[PET-MAD-S 1.6 (machine-learned potential)] Sr2MgB2S6 [#12]: unit cell volume = 464.6 Å³, number of atoms in the cell = 22
[r2SCAN meta-GGA] ZrRu2O6 [#60]: unit cell volume (Z = 4) = 398.5 Å³
[DFT (PBE)] Ga2Al3BN6 [P3m1]: unit cell volume = 123.3 Å³, number of formula units Z = 1
[DFT (PBEsol)] LaMnSi2 [#63]: unit cell volume (16 atoms) = 287.2 Å³